{"compound": "Pd6ZnIn3", "space_group": "#11", "method": "r2SCAN", "resistivity–mean free path product along the worst axis [×10⁻¹⁶ Ω m²]": 20.1}
{"compound": "TiVRuSn", "space_group": "F-43m", "method": "r2SCAN", "imaginary part of the interband dielectric function at 3 eV": 31, "imaginary part of the interband dielectric function at 5 eV": 11}
{"compound": "Cs2Ho2PuS6", "space_group": "C2/m", "method": "r2SCAN+rVV10", "atomic volume [Å³/atom]": 30.6}
{"compound": "Na2SiMoN4", "space_group": "#82", "system": "+4.5% biaxial strain in the (001) plane, other dimensions held", "method": "vdW-DF-C09", "average electron effective mass [m0]": 1.46}
{"compound": "K3Ta2PO9", "space_group": "#164", "method": "r2SCAN+D3(BJ)-ATM", "atomic volume [Å³/atom]": 11.1}
{"compound": "BaCaMgSbP", "space_group": "#36", "method": "HSE06 + SOC", "Seebeck coefficient S of the undoped material at 600 K [μV/K]": -305, "Seebeck coefficient S of the undoped material at 900 K [μV/K]": -222}
{"compound": "MgPd6Ga8", "system": "(10-11) surface slab, about 12 Å thick (on the ordered crystal's own axes), with Sn for the outermost Ga", "method": "HSE06", "workfunction [eV]": 4.53}
{"compound": "Rb2Ag4S3", "space_group": "#12", "system": "vacancy on the Rb sublattice (V(Rb)), site 4i at 0.17 0 0.34, in the growth that favours it most", "method": "r2SCAN with HSE06 band edges", "formation energy (charge 0, Fermi level at VBM) [eV]": 0.94, "formation energy (charge -1, Fermi level at VBM) [eV]": 0.97}
{"compound": "La2RuOs3", "space_group": "#166", "method": "r2SCAN+rVV10", "remark": "the magnetic order is undecided", "largest atomic magnetic moment [μ_B]": 0.33, "saturation magnetization [T]": 0.08, "Fermi-level spin polarization magnitude [%]": 4, "FM stabilisation energy against the most favourable competing order [meV per magnetic atom]": 3}
{"compound": "HgCd2O3", "space_group": "#166", "system": "migration of the Cd vacancy, ion charge: 2, path: the easiest", "method": "r2SCAN on a learned potential's paths", "migration barrier [eV]": 0.86}
{"compound": "Li2PbHgF8", "space_group": "#12", "method": "r2SCAN", "shortest Li–F distance [Å]": 1.93, "shortest Pb–F distance [Å]": 2.03, "shortest Hg–F distance [Å]": 2.09}
{"compound": "Sr4AsPCl2", "space_group": "#10", "method": "r2SCAN+rVV10", "Vzz(As) [×10²¹ V/m²]": 4.83, "(Vxx − Vyy)/Vzz at the As site": 0.13, "unsigned quadrupole coupling constant (QCC) of As [MHz]": 36.3, "highest nuclear quadrupole resonance frequency of arsenic [MHz]": 18.2, "Vzz(P) [×10²¹ V/m²]": 2.03, "(Vxx − Vyy)/Vzz at the P site": 0.13}